Computed values

DFT (r2SCAN) gives Mn5Pt (space group No. 65) (shear strain of +2.25% between the [001] and [100] directions) an average DOS within approximately ±0.4 eV of the Fermi level of 0.790 states/eV per atom and a largest single-site spin moment (m_max) of 3.275 Bohr magnetons. r2SCAN+U+rVV10 predicts that CsZn2CrI8 (space group No. 148) has a net magnetization of 0.25 μB per atom. DFT (r2SCAN) predicts that BaLa2Ti3O10 (space group No. 11) has an E_hull of 0.0 meV atom⁻¹, a cohesive energy of 6.84 eV per atom and a D_calc of 5.59 g/cm3. DFT (r2SCAN) predicts that Au5Zn4Sn (space group P4/mmm) has a D_calc of 13.5 g/cm3. DFT (r2SCAN) gives Pb11Ta5O26 (space group No. 12) a B_0 of 134 GPa. r2SCAN+rVV10 gives Na2HgPdCl6 (space group No. 1) a ΔH_f of -1.29 eV per atom. hybrid DFT (HSE06) predicts that K3Ag2NiCl9 (space group No. 164) has a theoretical bandgap energy of 0.00 eV. DFT (r2SCAN) predicts that Ba2Pt4ZnSn3 (space group No. 115) has a D_calc of 10.4 g/cm3. r2SCAN+U predicts that FeCr2V3(PO4)6 (space group No. 1) has an E_hull of 56 meV atom⁻¹ and a D_calc of 3.47 g/cm3. r2SCANh predicts that MgPbZnSe3 (space group No. 156) (at the lattice parameters of MgHgZnSe3) has a theoretical bandgap energy of 1.72 eV. PET-OMAD-S (machine-learned potential) predicts that Mg2YSi2 (space group No. 123) ((001) biaxial strain, ε = -0.8%) has a lowest optical-branch frequency at the BZ center (negative for an imaginary mode) of 138.0 cm-1. r2SCAN+rVV10 with HSE06 band edges gives a hexagonal NbSe2(0001) contact on hexagonal BN(0001) (remark: this method failed a lab check: a barrier's change between two metals on one substrate) an n-type Schottky barrier of 4.41 eV and a p-type Schottky barrier of 1.10 eV. r2SCAN+rVV10 gives TlPa2Cl8 (space group P-1) a magnetisation μ_0M of 0.12 T and a spin polarization at E_F of 100 %. DFT (r2SCAN) predicts that a tin-for-aluminum substitution (site 1 of 3) in In3Ga2Al3As8 (space group No. 8) (1-in-9 replacement) (remark: doubtful) has a substitutional energy of 1.80 eV. DFT (r2SCAN) predicts that the (100) facet of L21 Ni2NbAl (2 Ni termination above NbAl) has a workfunction of 4.74 eV. r2SCAN shifted to the HSE06 gap+SOC gives Sr2BiBr (space group No. 166) a theoretical energy difference ΔE (absorption onset minus band gap) of 0.28 eV, a photon energy at which the direct absorption coefficient reaches 10 μm⁻¹ of 1.76 eV, a linear absorption coefficient (direct transitions, 589 nm) of 14 per μm and a η_max of an ideal 0.5 μm thick solar cell (direct transitions only) of 18.5 %. r2SCAN+rVV10 predicts that Ca5MgSe6 (space group No. 12) has a per-axis rms displacement of Ca atoms from equilibrium at 0 K of 0.051 angstrom, a per-axis rms displacement of Mg atoms from equilibrium at 0 K of 0.067 angstrom and a per-axis rms displacement of Se atoms from equilibrium at 0 K of 0.043 angstrom. DFT (r2SCAN) predicts that La5Ir2Au (space group I4/mcm) has a total spin mag. moment incl. SO coupling of 0.56 μB per formula unit. HSEsol predicts that Ta6NbMo5 (space group No. 71) has a theoretical bandgap energy of 0.00 eV. r2SCAN+U shifted to the HSE06 gap gives NiP2O7 (space group No. 2) a theoretical energy difference ΔE (absorption onset minus band gap) of 0.14 eV, a photon energy at which the direct absorption coefficient reaches 10 μm⁻¹ of 2.32 eV, a linear absorption coefficient (direct transitions, 589 nm) of 0.31 per μm and a η_max of an ideal 0.5 μm thick solar cell (direct transitions only) of 18.6 %. r2SCAN+SOC predicts that electrons in Ca2Mg2As2O (space group No. 139) has a thermopower at room temperature for a doping level of 1e+18 cm⁻³ of -359 uV/K, a thermopower at room temperature for a doping level of 1e+19 cm⁻³ of -174 uV/K and a thermopower at room temperature for a doping level of 1e+20 cm⁻³ of -52 uV/K. r2SCAN+rVV10 shifted to the HSE06 gap predicts that TcCl2F2 (space group Immm) has a refractive index along the a axis at 589 nm of 2.55, a real part of the refractive index for E ∥ b at 589 nm of 2.14 and a refractive index along the c axis at 589 nm of 1.97. hybrid DFT (HSE06) gives the (10-11) facet of α-Al2O3 (space group No. 167) (O termination above Al, O and Al, from the bulk band edges) a surface ionization potential of 9.38 eV. r2SCAN+rVV10 gives Y6C2O (space group C2/m) a theoretical monolayer band gap of 0.00 eV. r2SCAN+rVV10 gives C11H14BrNO2 (space group No. 2) an E_hull of 188 meV atom⁻¹, a cohesive energy of 4.69 eV per atom and a D_calc of 1.68 g/cm3. DFT (PBEsol) predicts that MnCo5Al4 (space group No. 123) has a current-weighted average electron MFP ⟨ℓ⟩ at room temperature of 43 nm and a conductivity spin polarization (σ_maj − σ_min)/(σ_maj + σ_min) of -67 %. DFT (r2SCAN) gives Pd3PtSb (space group C2/m) a free-carrier plasma frequency of 4.51 eV, a square root of the mean-square Fermi velocity of 5.07 ×10⁵ m/s, an interconnect figure of merit ρλ of 13.5 ×10⁻¹⁶ Ω m², a smallest principal plasma frequency of 3.41 eV, an ω_p,max of 4.99 eV and a resistivity–mean free path product along the best axis of 11.5 ×10⁻¹⁶ Ω m². DFT (r2SCAN) predicts that SrMgAg4Sn2 (space group No. 166) has a closest Mg–Ag contact distance of 2.67 angstrom, a closest Ag–Sn contact distance of 2.78 angstrom and a closest Sr–Ag contact distance of 3.35 angstrom. r2SCAN+rVV10 gives PdAuTe4 (space group No. 10) a width of the hyperbolic frequency range of 0.00 eV and an absorptive part ε_2 of the interband dielectric function averaged from 800 to 2500 nm of 49. r2SCAN+U gives KTi(SO4)2·H2O (space group No. 11) a Curie–Weiss temperature of -2.2 K. DFT (r2SCAN) gives Cu8Zn2Al (space group Immm) a R at λ = 450 nm of 50 %, a R at λ = 550 nm of 75 %, a R at λ = 633 nm of 87 % and a R at λ = 650 nm of 88 %. r2SCAN+rVV10 predicts that C19H16AuClN2 (space group No. 9) has a mean Bader effective charge Q_B of N of -1.31 e, a mean Bader effective charge Q_B of H of 0.07 e, a mean Bader effective charge Q_B of Au of 0.22 e, a mean Bader effective charge Q_B of C of 0.10 e and a mean Bader effective charge Q_B of Cl of -0.60 e.